At the r2SCAN meta-GGA level, tetragonal AlCuSrGe2 [I-4m2, tetragonal] shows a worst-axis resistivity scaling figure of merit ρ_0 × λ of 27.7 ×10⁻¹⁶ Ω m².

According to r2SCAN meta-GGA, rhombohedral Ga3Cu4 [R-3, rhombohedral] has a worst-axis resistivity scaling figure of merit ρ_0 × λ of 11.9 ×10⁻¹⁶ Ω m².

At the r2SCAN meta-GGA level, Sc2MoC2 [C2/c] shows a worst-axis resistivity scaling figure of merit ρ_0 × λ of 21.7 ×10⁻¹⁶ Ω m².

At the r2SCAN meta-GGA level, orthorhombic LaSi3 [Cmcm, orthorhombic] shows a worst-axis resistivity scaling figure of merit ρ_0 × λ of 76.0 ×10⁻¹⁶ Ω m².

According to r2SCAN meta-GGA, tetragonal In3Pd2Rh [P4/mmm, tetragonal] has a worst-axis resistivity scaling figure of merit ρ_0 × λ of 13.4 ×10⁻¹⁶ Ω m² and a current spin polarisation P of 7 %.

At the r2SCAN meta-GGA level, triclinic Mn9NbTa2 [P1, triclinic] shows a worst-axis resistivity scaling figure of merit ρ_0 × λ of 30.0 ×10⁻¹⁶ Ω m² and a current spin polarisation P of -13 %.

At the r2SCAN meta-GGA level, orthorhombic VTaGe [Pnma, orthorhombic] shows a worst-axis resistivity scaling figure of merit ρ_0 × λ of 30.0 ×10⁻¹⁶ Ω m².

According to r2SCAN meta-GGA, hexagonal Ni [P6_3/mmc, hexagonal] has a worst-axis resistivity scaling figure of merit ρ_0 × λ of 6.08 ×10⁻¹⁶ Ω m² and a current spin polarisation P of 40 %.

At the r2SCAN meta-GGA level, TbIr4B4 [P42/n] shows a worst-axis resistivity scaling figure of merit ρ_0 × λ of 52.3 ×10⁻¹⁶ Ω m².

At the r2SCAN meta-GGA level, Nb2Mn4Zn3C3 [C2/c] shows a worst-axis resistivity scaling figure of merit ρ_0 × λ of 78.9 ×10⁻¹⁶ Ω m².

At the r2SCAN meta-GGA level, tetragonal GaMn2Hf2 [P4/mbm, tetragonal] shows a worst-axis resistivity scaling figure of merit ρ_0 × λ of 19.6 ×10⁻¹⁶ Ω m² and a current spin polarisation P of 50 %.

At the r2SCAN+rVV10 level, orthorhombic YbCeSe3 [Cmcm, orthorhombic] shows a worst-axis resistivity scaling figure of merit ρ_0 × λ of 192 ×10⁻¹⁶ Ω m².

At the r2SCAN meta-GGA level, tetragonal Pd9Nb2Y [I4/mmm, tetragonal] shows a worst-axis resistivity scaling figure of merit ρ_0 × λ of 35.9 ×10⁻¹⁶ Ω m².

According to r2SCAN meta-GGA, orthorhombic AlCa4Ge3 [Pmm2, orthorhombic] has a worst-axis resistivity scaling figure of merit ρ_0 × λ of 239 ×10⁻¹⁶ Ω m².

According to r2SCAN meta-GGA, Sc2NiPt3Si4 [P-4m2] has a worst-axis resistivity scaling figure of merit ρ_0 × λ of 20.6 ×10⁻¹⁶ Ω m².

According to r2SCAN meta-GGA, tetragonal Pd2Fe [I4/mmm, tetragonal] has a worst-axis resistivity scaling figure of merit ρ_0 × λ of 13.0 ×10⁻¹⁶ Ω m² and a current spin polarisation P of 62 %.

At the r2SCAN meta-GGA level, MoRu6Al5 [Cmmm] shows a worst-axis resistivity scaling figure of merit ρ_0 × λ of 14.2 ×10⁻¹⁶ Ω m².

According to r2SCAN meta-GGA, hexagonal Au3Pd3Zr [P6_3/m, hexagonal] has a worst-axis resistivity scaling figure of merit ρ_0 × λ of 31.3 ×10⁻¹⁶ Ω m².

According to r2SCAN meta-GGA, orthorhombic GaW5Ta6 [Immm, orthorhombic] has a worst-axis resistivity scaling figure of merit ρ_0 × λ of 13.9 ×10⁻¹⁶ Ω m².

At the r2SCAN meta-GGA level, monoclinic Ga3Au3Ca [P2_1/m, monoclinic] shows a worst-axis resistivity scaling figure of merit ρ_0 × λ of 29.4 ×10⁻¹⁶ Ω m².

At the r2SCAN meta-GGA level, orthorhombic Cu5PtPd6 [Cmmm, orthorhombic] shows a worst-axis resistivity scaling figure of merit ρ_0 × λ of 13.0 ×10⁻¹⁶ Ω m².

According to r2SCAN+rVV10, tetragonal RuLa2Se [P4mm, tetragonal] has a worst-axis resistivity scaling figure of merit ρ_0 × λ of 63.5 ×10⁻¹⁶ Ω m².

At the r2SCAN meta-GGA level, orthorhombic Au2Ag4Pd [Cmmm, orthorhombic] shows a worst-axis resistivity scaling figure of merit ρ_0 × λ of 22.6 ×10⁻¹⁶ Ω m².

According to r2SCAN meta-GGA, tetragonal Sn2La5Sb [I4/mcm, tetragonal] has a worst-axis resistivity scaling figure of merit ρ_0 × λ of 61.5 ×10⁻¹⁶ Ω m² and a current spin polarisation P of 41 %.

According to r2SCAN meta-GGA, TiGeSi [Fdd2] has a worst-axis resistivity scaling figure of merit ρ_0 × λ of 14.6 ×10⁻¹⁶ Ω m².

According to r2SCAN meta-GGA, tetragonal Ga3CuNi12 [P4/mmm, tetragonal] has a worst-axis resistivity scaling figure of merit ρ_0 × λ of 18.0 ×10⁻¹⁶ Ω m² and a current spin polarisation P of 35 %.

At the r2SCAN meta-GGA level, rhombohedral Co3Ni3Te8 [R-3m, rhombohedral] shows a worst-axis resistivity scaling figure of merit ρ_0 × λ of 26.3 ×10⁻¹⁶ Ω m².

According to r2SCAN+rVV10, TaNi2Se6 [C2/m] has a worst-axis resistivity scaling figure of merit ρ_0 × λ of 77.1 ×10⁻¹⁶ Ω m² and a current spin polarisation P of 38 %.

According to r2SCAN meta-GGA, Sr8AuGa2 [Cm] has a worst-axis resistivity scaling figure of merit ρ_0 × λ of 80.3 ×10⁻¹⁶ Ω m² and a current spin polarisation P of 45 %.

According to r2SCAN meta-GGA, monoclinic Zn2IrRh [Cm, monoclinic] has a worst-axis resistivity scaling figure of merit ρ_0 × λ of 25.4 ×10⁻¹⁶ Ω m².

According to r2SCAN meta-GGA, tetragonal Ga2Ru2LaC [P4/mmm, tetragonal] has a worst-axis resistivity scaling figure of merit ρ_0 × λ of 14.5 ×10⁻¹⁶ Ω m².

At the r2SCAN meta-GGA level, Ba2Pt3In5 [Ibam] shows a worst-axis resistivity scaling figure of merit ρ_0 × λ of 33.1 ×10⁻¹⁶ Ω m².